Computed values

tetragonal NaBaAgTiS4 (I-4) by HSE06 hybrid DFT => calculated smallest valence-to-conduction band gap at the same k-point 2.064 eV, harmonic mean of the directional hole effective masses 0.721 m₀
tetragonal Ag2MnSiSe4 (I-4) by mBEEF => net spin moment 0.00 μ_B/atom
monoclinic Na2Sc(CO3)(PO4) (P21/m) by PBE0, of the electrons alone, at long wavelengths => n_max − n_min 0.044, refractive index 1.535
a-Zn0.7Sn0.18In0.12Ox by r²SCAN with HSE06's shift (remark: a learned potential made the glass) => optical constant n at 633 nm 2.098
In2SbP (I-42d), interstitial H by a hydrogen-like model (on r²SCAN's band mass) (remark: a hydrogen-like estimate) => donor ionization energy ΔED from the conduction band edge 0.00 eV, min(ET − EV, EC − ET) for the deepest defect level 0.00 eV
orthorhombic TaW14Mo (Cmmm) by r2SCAN meta-GGA => Ta 5d PDOS at EF (states/eV/Ta atom) 0.25, W 5d PDOS at EF (states/eV/W atom) 0.29, Mo 4d PDOS at EF (states/eV/Mo atom) 0.33
orthorhombic Al2O3 (aluminum oxide) (Cmc21) by HSE06 hybrid DFT => calculated smallest valence-to-conduction band gap at the same k-point 5.998 eV; vs expt.: Al2O3 (hR10, R-3c): band gap 8.7 eV (ceramic, >99% purity)
orthorhombic Tl2VCl3F (Immm) by HSE06 hybrid DFT => highest V on-site moment magnitude within atom-centered spheres 2.20 μB
hexagonal Sr(OH)Cl (strontium hydroxychloride) (P63mc) by r2SCAN meta-GGA => vib. free energy (50 K) 103 meV/atom, vib. free energy (100 K) 100 meV/atom, vib. free energy (200 K) 85 meV/atom, vib. free energy (298 K) 63 meV/atom, vib. free energy (600 K) -43 meV/atom, vib. free energy (1000 K) -235 meV/atom
monoclinic Cu2CdGeTe2S2 (C2) by B3LYP => calculated energy band gap 1.17 eV
LiBr3 (R-3m) by r²SCAN+rVV10 => calculated energy band gap 1.35 eV
tetragonal CsNa2Hg2F7 (I4/mmm) by r2SCAN meta-GGA => effective mass of holes in the a–b plane 0.61 m₀
α-arsenic tritelluride, substitutional nitrogen on the tellurium site (N_Te), site 4i at 0.13 0 0.97 by HSE06 hybrid DFT => transition level ε(0/-) measured from the VBM 0.00 eV, transition level ε(0/-) measured down from the CBM 0.76 eV
monoclinic BiAsSeTe2 (P2/m) by HSE06+D3(BJ) => calculated energy band gap 0.31 eV
monoclinic FeTe2O5Br (P21/c) by r²SCAN+rVV10 => E_f -1.19 eV per atom
monoclinic RhCuAl4 (C2/m) by r2SCAN meta-GGA => ⟨dNN⟩ (Rh site, 10-fold coordination) 2.664 Å
monoclinic Rb2TiHF7 (P21/m) by r2SCAN meta-GGA => Rb 4p PDOS per atom integrated over occupied states 6.0, VBM-referenced center of mass of the occupied Rb 4p partial DOS -6.09 eV, Ti 3d PDOS per atom integrated over occupied states 1.7, VBM-referenced center of mass of the occupied Ti 3d partial DOS -2.25 eV, H 1s PDOS per atom integrated over occupied states 0.3, VBM-referenced center of mass of the occupied H 1s partial DOS -4.83 eV
orthorhombic ZrSb (Cmcm) by r2SCAN meta-GGA => mass density 7.44 g/cm^3, ΔE vs. competing phases -47 meV/atom, cohesive energy per atom 4.93 eV per atom, total DOS at the Fermi energy 0.63 per eV per atom
cubic Cu6CrO8 (Fm-3m) by r²SCAN+DMFT at 600 K => magnetic-ion contribution to the states at the poorer edge of the DMFT gap (0 if there is no gap or a wide band sets it) 52 %
Li2AgP4O12 (P-1) by r2SCAN meta-GGA => electron effective mass along an axis tilted 19 degrees from [101] 45 m₀
AgCd2GaS4(010) on Ge(111) by r²SCAN+rVV10 => work of separation 1.19 J/m2, minimum distance across the interface d_min 2.38 Å, interface dipole 0.0557 eV
tetragonal CaPd2As2 (P4/nmm) by r2SCAN meta-GGA => Ca 3d PDOS at EF (states/eV/Ca atom) 0.25, Pd 4d PDOS at EF (states/eV/Pd atom) 0.32, As 4s PDOS at EF (states/eV/As atom) 0.045, As 4p PDOS at EF (states/eV/As atom) 0.43
Li2Tl2STe3 (C2), +0.5% biaxial strain in the (001) plane by HSE06 hybrid DFT => lowest optical-branch frequency at the BZ center (negative for an imaginary mode) 42.55 cm^-1
orthorhombic Rb2FeF5 (Pnma) by r²SCAN+U => formation energy relative to the convex hull 0.0 meV/atom, mass density 4.07 g/cm^3
tetragonal MgHf2Zr3 (P4/mmm) by r2SCAN meta-GGA => Hf 5d PDOS at EF (states/eV/Hf atom) 0.69, Zr 4d PDOS at EF (states/eV/Zr atom) 1.13
rhombohedral Ta4WC5 (R-3m) by r2SCAN meta-GGA => average Bader volume of Ta 10.6 Å3, average Bader volume of W 11.3 Å3, average Bader volume of C 11.1 Å3
orthorhombic Ca2ZnBiSb (Cmc21), at 300 K by r²SCAN+rVV10 => third- to second-order force ratio F3/F2 in percent at classical thermal displacements 20, percentage contribution of four-phonon processes to the scattering of heat-carrying phonons 14, percentage of lattice thermal conductivity from wave-like tunnelling 10
orthorhombic MoGe (Cmcm), on the lattice of MoSi by DFT (PBEsol) => electronic density of states near the Fermi level (within about 0.2 eV) 0.580 states/eV per atom, mean magnitude of the group velocity on the Fermi surface 3.596 10⁵ m/s, ħω_p (directional average) 4.205 eV, ⟨ρλ⟩ (orientational average) 12.48 10⁻¹⁶ Ω m²
orthorhombic Cu6TiIn (Pmm2), 1 + 1 superlattice by AM05 (remark: doubtful: it includes the strain energy of another functional's geometry) => E_f -0.01 eV per atom
rhombohedral CsNa2InCl6 (R3) by DFT (PBEsol) => me* 0.71 m₀
orthorhombic KNaGeO3 (Pna21) by r2SCAN meta-GGA => K-projected ⟨ωph⟩ 122 cm^-1, Na-projected ⟨ωph⟩ 207 cm^-1, Ge-projected ⟨ωph⟩ 291 cm^-1, O-projected ⟨ωph⟩ 423 cm^-1
monoclinic Sr2Bi2O5 (P21/m) by PBE0 => calculated largest energy gap near the Fermi level 3.957 eV, calculated energy separation between the highest filled and lowest empty states 3.957 eV